{"formula": "CuAlTeO6", "sg": "P42nm, No. 102", "xc": "DFT (r2SCAN)", "⟨μ_spin(Cu)⟩ including induced moments [μ_B]": 1.9}
{"formula": "YSeO3F", "sg": "P21/m, No. 11", "xc": "r2SCAN+D3(BJ)-ATM", "remark": "without LO-TO splitting", "ω_max(Γ) [cm^-1]": 868}